1. glassy Hf0.67Si0.26Al0.07O1.48N0.32: r2SCAN with HSE06's shift (remark: a learned potential made the glass) theoretical band gap energy by the Tauc method 4.454 eV, refractive index n at λ = 633 nm 2.046
2. glassy Hf0.77Si0.23O1.33N0.44: r2SCAN with HSE06's shift (remark: a learned potential made the glass) theoretical band gap energy by the Tauc method 4.189 eV, refractive index n at λ = 633 nm 2.149